DFT results

Within r2SCAN+rVV10, P-3m1 PtSe2(0001) on Immm CsS(010) (remark: this method failed a lab check: work of separation) is found to have a separation work of 0.364 J/m².
C7H5CdN3S2 [P2_1/c, no. 14] was studied in r2SCAN+rVV10, where its stiffness matrix element C11 equals 45.4 GPa, its stiffness matrix element C12 equals 11.1 GPa, its stiffness matrix element C13 equals 13.0 GPa, its stiffness matrix element C22 equals 24.3 GPa, its stiffness matrix element C23 equals 10.2 GPa and its stiffness matrix element C33 equals 16.7 GPa.